| crystal | space group | system | functional | remark | result |
|---|---|---|---|---|---|
| MgZn<sub>2</sub>N<sub>2</sub> | No. 164 | Li<sub>Zn</sub>, chemical potentials set by the host's decomposition products | r2SCAN with HSE06 band edges | - | formation energy in the 0 charge state with the Fermi level at the valence band maximum 1.33 eV; formation energy in the -1 charge state with the Fermi level at the valence band maximum 1.34 eV |
| Ca2NF | Fd-3m | interstitial N, in the growth that favours it most | r2SCAN with HSE06 band edges | - | formation energy in the 0 charge state with the Fermi level at the valence band maximum 2.43 eV |
| BaAgScS<sub>3</sub> | No. 62 | V<sub>Ag</sub>, in the growth limit that most favours this defect | r2SCAN with HSE06 band edges | further charges may be stable | formation energy in the -1 charge state with the Fermi level at the valence band maximum 0.88 eV |
| RbZnBe<sub>3</sub>F<sub>9</sub> | No. 188 | Al<sub>Be</sub>, in the growth limit that most favours this defect | r2SCAN with HSE06 band edges | - | formation energy in the +1 charge state with the Fermi level at the valence band maximum -3.76 eV; formation energy in the 0 charge state with the Fermi level at the valence band maximum 3.31 eV; formation energy in the -1 charge state with the Fermi level at the valence band maximum 9.39 eV |